DFT results

rev-vdW-DF2 run on Pt4Se6TeS in Cm finished: conventional cell volume (24 atoms) = 501.0 Å³, volume per atom = 20.87 Å³
r2SCAN meta-GGA run on Mn11Pd21 in P4/mmm finished: conventional cell volume = 474.9 Å³, number of formula units Z = 1
PW91 run on CdZn3O4 in Amm2 finished: unit cell volume = 222.1 Å³, number of formula units Z = 2
WC run on hexagonal HfB2 finished: unit-cell volume (3 atoms) = 29.42 Å³
r2SCAN meta-GGA run on ordered Hg0.25Zn0.75Te in Cm finished: volume of the conventional unit cell = 483.4 Å³, number of atoms in the cell = 16
DFT (PBEsol) run on Rh2Al2Ge in P-3m1 finished: volume of the conventional unit cell = 76.12 Å³, number of atoms in the cell = 5, volume per atom = 15.22 Å³
DFT (PBE) run on AlNbRu2 in P4/mmm finished: unit cell volume = 59.15 Å³, number of atoms in the cell = 4
r2SCAN+rVV10 run on Cu4NiAl5 in P4/mmm finished: volume of the unit cell (10 atoms) = 125.5 Å³, volume per atom = 12.55 Å³
DFT (PBE) run on IrPt in P-6m2 finished: unit cell volume (2 atoms) = 30.21 Å³
r2SCAN+rVV10 run on Cr2GeSe4 in C2/m finished: conventional cell volume (Z = 2) = 297.6 Å³, volume per atom = 21.26 Å³
r2SCAN meta-GGA run on Ru4Al3Ga in Im-3m finished: conventional cell volume = 213.1 Å³, number of formula units Z = 2
DFT (PBEsol) run on Zr3MnAl3Si2 in P-62m finished: unit-cell volume = 147.0 Å³, number of atoms in the cell = 9
r2SCAN meta-GGA run on ordered CuSe0.5S0.5 in P3m1 finished: cell volume (4 atoms) = 74.36 Å³
PET-OMat-S+D3(BJ) (machine-learned potential) run on Ge4SnSiN8 in R3m finished: unit cell volume (hexagonal axes) = 431.0 Å³, number of formula units Z = 3
r2SCAN meta-GGA run on NaZn2Ta2F15 in P2/c finished: volume of the conventional unit cell = 1196 Å³, number of formula units Z = 4
r2SCAN+SOC run on TiP in P6_3/mmc finished: cell volume = 123.7 Å³, number of atoms in the cell = 8